DFT results

r²SCAN gives a neutral N monovacancy (V_N) in Lu₂PtN₂ in I4/mmm, tetragonal (N-rich) a ΔEf of 2.2 eV. HSE predicts that Rh₂AgGe in P4/mmm, tetragonal has a lowest q = 0 optical phonon frequency ν_opt (minus sign if imaginary) of 57.31 cm⁻¹. r2SCAN+rVV10 predicts that Na₈UO₆ in R3̄, rhombohedral has a mean atomic volume of 17 A^3/atom. r²SCAN predicts that Ti2Ta3Al3 in Pmmm has a C11 of 173 GPa, a C12 of 137 GPa, a C13 of 137 GPa, a C22 of 201 GPa, a C23 of 104 GPa and a C33 of 224 GPa.